First-principles data

1. C17H13NO4Ti (space group P2_1, monoclinic): r²SCAN+rVV10 CBM effective mass 3.60 mₑ
2. Ag3Ca4F12Rb (space group Im-3, cubic): r2SCAN CBM effective mass 0.65 mₑ
3. MgO3Si (space group R32, rhombohedral): LDA CBM effective mass 0.40 mₑ
4. InS (space group Pnnm), +1.5% uniaxial strain along [001], other dimensions held: HSE06 (remark: doubtful: a control may not isolate what it is meant to, or may not be quite as described) CBM effective mass 0.60 mₑ; vs expt.: unstrained InS (orthorhombic, Pnnm): electron mass = 0.4 m_e
5. ordered SrMg0.5Zn0.5PF (space group P2_1/m, monoclinic), superlattice with 2/2 periodicity: PBEsol CBM effective mass 0.38 mₑ
6. F4MgSr (space group I4_1/a, tetragonal): r2SCAN CBM effective mass 0.54 mₑ
7. In2S4Zn (space group P-42m, tetragonal): r2SCAN CBM effective mass 0.22 mₑ
8. chalcopyrite-type LiN2P: r2SCAN CBM effective mass 0.45 mₑ
9. Mg(N3)2·6H2O (space group Fmmm, orthorhombic): r²SCAN+rVV10 CBM effective mass 2.00 mₑ
10. Ag2BaS2 (space group P-3m1, trigonal): r2SCAN CBM effective mass 0.23 mₑ
11. RbRhSe2 (space group R-3m, rhombohedral): r2SCAN CBM effective mass 0.35 mₑ
12. Ag2MnO6P (space group C2/m, monoclinic): HSE06 CBM effective mass 1.70 mₑ